Computed values

## GaBeCuSe3 (Cc)
DFT (r2SCAN) results
volume per atom: 20.2 Å³ per atom

## C12H16N6O6 (P21/c)
r2SCAN+rVV10 results
volume per atom: 8.8 Å³ per atom

## Al3Zn3Ag (P63/m)
DFT (r2SCAN) results
volume per atom: 15.6 Å³ per atom

## NiMoNb2Ti2 (P4mm), biaxial ε_∥ = +3%, (110) plane
DFT-PBEsol results
volume per atom: 15.8 Å³ per atom

## SnHf2S4Se2 (P3m1)
MACE-MPA-0+D3(BJ) (machine-learned potential) results
volume per atom: 22.8 Å³ per atom

## Al2Cu2SeSTe2 (C2)
HISS results
volume per atom: 23.6 Å³ per atom

## InCd2NaSe3S (Cm)
DFT-PBEsol results
volume per atom: 28.1 Å³ per atom

## Sc3S2 (R-3m)
DFT (LDA) results
volume per atom: 18.3 Å³ per atom

## ZnBeSeTe (P3m1)
MACE-MPA-0 (machine-learned potential) results
volume per atom: 23.4 Å³ per atom

## NiMgSr (Immm)
DFT (r2SCAN) results
volume per atom: 25.1 Å³ per atom

## Ga3PdIr2 (P4/mmm)
PET-OMAD-S (machine-learned potential) results
volume per atom: 14.0 Å³ per atom

## Ir2CoGa (Fm-3m)
DFT (r2SCAN) results
volume per atom: 13.3 Å³ per atom

## ThAg2Tl2S4 (C2/m)
r2SCAN+rVV10 results
volume per atom: 24.7 Å³ per atom

## ordered Mg0.25Hg0.75O (Cmmm)
DFT-PBEsol results
volume per atom: 13.3 Å³ per atom

## MgSr5 (P-62m)
BLYP results
volume per atom: 47.3 Å³ per atom

## Cs5TlSc2B4O12 (P1)
DFT (r2SCAN) results
volume per atom: 19.4 Å³ per atom

## Hf14Zr2C9 (P3m1)
DFT-PBEsol results
volume per atom: 15.4 Å³ per atom

## YCuSTe (P21/c)
hybrid DFT (HSE06) results
volume per atom: 21.6 Å³ per atom

## Rh5Pd (P4/mmm)
MS-PBEl results
volume per atom: 13.8 Å³ per atom

## Cr6TbGe6 (Amm2)
DFT (r2SCAN) results
volume per atom: 15.8 Å³ per atom

## Mn13Cu11O32 (C2/m)
r2SCAN+U results
volume per atom: 10.3 Å³ per atom

## Ga2Ni4YLa (P-6m2)
mBEEF results
volume per atom: 17.3 Å³ per atom

## SnPb2SrTe4 (P2/m)
hybrid DFT (HSE06) results
volume per atom: 34.9 Å³ per atom

## Ti2TaZrN4 (I4/mmm)
mBEEF results
volume per atom: 10.4 Å³ per atom